First-principles data

compound; symmetry; functional; opposite-spin valence band edge below the VBM [eV]; fully spin-polarised energy range at the bottom of the conduction band [eV]
triclinic C6H26As2Mn3N8S6; P-1, #2; r²SCAN+rVV10; 0.44; 0.02
trigonal rubidium sodium manganese chloride (RbNaMnCl6); P312, #149; r²SCAN+U+rVV10; 0.00; 1.73
orthorhombic thallium strontium manganese fluoride (Tl2SrMnF6); Pmmn, #59; r²SCAN+U; 2.00; 0.00
triclinic cerium gallium tin chloride (CeGaSn2Cl8); P-1, #2; r²SCAN+U; 0.44; 0.76